DFT results

tetragonal Al1 Fe1 (P4/mmm) by r2SCAN with the RPA's correction => RPA-corrected average energy of a set of vacancies 1.26 eV